| crystal | space group | case | theory | reflectance at 589 nm [%] | refractive index at 589 nm | extinction coefficient at 589 nm | refractive index at 193 nm | extinction coefficient at 193 nm | experimental value |
|---|---|---|---|---|---|---|---|---|---|
| body-centered tetragonal indium | - | [001] axis strained by +3%, remaining dimensions unchanged | PBEsol | 88.40 | 1.134 | 5.878 | 0.122 | 1.767 | unstrained In (I4/mmm): refractive index 1.76 (at 1000 nm) |
| CdNi6Ta | No. 123 | (001) biaxial strain, ε = -1% | r2SCAN | 65.25 | 2.788 | 4.212 | 1.195 | 2.058 | - |